Computed values

Within r2SCAN+U and HSE06, In2CrVO6 (R3) is found to have a static ε_r of 14.4.
Ag₂GeS₃ (Cc, No. 9) (+3% biaxial strain parallel to (001)) was studied in r2SCAN, where its hole effective mass (harmonic mean over directions) equals 0.763 m0, its strain energy equals 10.12 meV/atom and its avg. in-plane stress (+ = tension) equals 2.424 GPa.
Within r2SCAN+rVV10, Sr2HfZrO6 (Pm) (remark: doubtful) is found to have a hole effective mass (harmonic mean over directions) of 3.215 m0.
Within r2SCAN, Ce2Cu2Cd (C2/m) is found to have an average Bader charge of Ce of 1.27 e, an average Bader charge of Cu of -0.83 e and an average Bader charge of Cd of -0.88 e.